1. LiMgAs [F-43m]: evGW0 theoretical band gap Eg 2.6 eV
2. TiVO3 [R-3], (10-11) surface, ending in O over V: r2SCAN+U local magnetic moment of the topmost V atoms 1.98 Bohr magnetons
3. La2NiPdN [P4/mmm]: r²SCAN stiffness matrix element C11 155 GPa, stiffness matrix element C12 65.7 GPa, stiffness matrix element C13 73.8 GPa, stiffness matrix element C33 205 GPa, stiffness matrix element C44 22.6 GPa, stiffness matrix element C66 37.5 GPa
4. Ti2CrPd [P4/mmm]: r²SCAN shear modulus G 63.4 GPa, modulus of elasticity in tension 167 GPa, Poisson's ratio ν 0.31, theoretical density 7.18 g/cc, B 150 GPa, universal anisotropy index A^U 0.01